First-principles data

K₂AlF₅·H₂O in Cmcm, No. 63
functional: r²SCAN
static dielectric constant: 5.9

C₃EuNa₃O₉ in Ama2, No. 40
functional: r²SCAN and HSE06
static dielectric constant: 7.3